PBEsol, harmonic run on ZrN in P4/nmm finished: ratio of the lowest phonon gap's upper edge to its lower (1 if there is no gap) by PBEsol = 1, zero-point energy by PBEsol = 54.0 meV per atom, vibrational entropy at 298 K by PBEsol = 46.0 J/(mol K) [measured: ZrN (Fm-3m): standard entropy = 9.29 cal/(mol K) (S(298.15 K) - S(0 K))]
PBEsol, harmonic run on NaAgBi2S4 in C2/m, element: Ag finished: ratio of the lowest phonon gap's upper edge to its lower (1 if there is no gap) by PBEsol = 1, zero-point energy by PBEsol = 25.4 meV per atom, vibrational entropy at 298 K by PBEsol = 318.4 J/(mol K), mean frequency of Ag's vibrations by PBEsol = 60 cm⁻¹, mean force constant of Ag by PBEsol = 26 N/m, root-mean-square displacement of Ag along one axis at 0 K by PBEsol = 0.054 Å
PBEsol, harmonic run on DyRh4In3 in Im-3m finished: ratio of the lowest phonon gap's upper edge to its lower (1 if there is no gap) by PBEsol = 1, zero-point energy by PBEsol = 24.9 meV per atom, vibrational entropy at 298 K by PBEsol = 300.0 J/(mol K)
PBEsol, harmonic run on KAgF2 in I41/amd finished: ratio of the lowest phonon gap's upper edge to its lower (1 if there is no gap) by PBEsol = 1, zero-point energy by PBEsol = 27.6 meV per atom, vibrational entropy at 298 K by PBEsol = 153.6 J/(mol K), harmonic heat capacity at 298 K by PBEsol = 94.4 J/(mol K)
PBEsol, harmonic run on Cs2YAcS4 in R-3m finished: ratio of the lowest phonon gap's upper edge to its lower (1 if there is no gap) by PBEsol = 1.12, zero-point energy by PBEsol = 25.8 meV per atom, vibrational entropy at 298 K by PBEsol = 317.6 J/(mol K), harmonic heat capacity at 298 K by PBEsol = 190.4 J/(mol K)
PBEsol, harmonic run on Zr2Cu in I4/mcm finished: ratio of the lowest phonon gap's upper edge to its lower (1 if there is no gap) by PBEsol = 1, zero-point energy by PBEsol = 25.7 meV per atom, vibrational entropy at 298 K by PBEsol = 112.8 J/(mol K)
PBEsol, harmonic run on ScMgCu4 in F-43m finished: ratio of the lowest phonon gap's upper edge to its lower (1 if there is no gap) by PBEsol = 1, zero-point energy by PBEsol = 32.9 meV per atom, vibrational entropy at 298 K by PBEsol = 187.8 J/(mol K)
PBEsol, harmonic run on Th2O2NH in P-4m2 finished: ratio of the lowest phonon gap's upper edge to its lower (1 if there is no gap) by PBEsol = 1.14, zero-point energy by PBEsol = 76.1 meV per atom, vibrational entropy at 298 K by PBEsol = 118.8 J/(mol K), harmonic heat capacity at 298 K by PBEsol = 108.0 J/(mol K)
PBEsol, harmonic run on Li2CaTiO4 in Pmn21, element: Ti finished: ratio of the lowest phonon gap's upper edge to its lower (1 if there is no gap) by PBEsol = 1.17, zero-point energy by PBEsol = 70.3 meV per atom, vibrational entropy at 298 K by PBEsol = 141.6 J/(mol K), harmonic heat capacity at 298 K by PBEsol = 149.6 J/(mol K), mean frequency of Ti's vibrations by PBEsol = 370 cm⁻¹
PBEsol, harmonic run on Heusler DyPd2Pb finished: ratio of the lowest phonon gap's upper edge to its lower (1 if there is no gap) by PBEsol = 1, zero-point energy by PBEsol = 15.9 meV per atom, vibrational entropy at 298 K by PBEsol = 199.2 J/(mol K)
PBEsol, harmonic run on CsCl-type RhZn, element: Zn finished: ratio of the lowest phonon gap's upper edge to its lower (1 if there is no gap) by PBEsol = 1, zero-point energy by PBEsol = 31.8 meV per atom, vibrational entropy at 298 K by PBEsol = 64.8 J/(mol K), harmonic heat capacity at 298 K by PBEsol = 46.8 J/(mol K), mean frequency of Zn's vibrations by PBEsol = 190 cm⁻¹, root-mean-square displacement of Zn along one axis at 298 K by PBEsol = 0.076 Å
PBEsol, harmonic run on RbCoO2 in Cmcm finished: ratio of the lowest phonon gap's upper edge to its lower (1 if there is no gap) by PBEsol = 1.18, zero-point energy by PBEsol = 53.3 meV per atom, vibrational entropy at 298 K by PBEsol = 116.0 J/(mol K)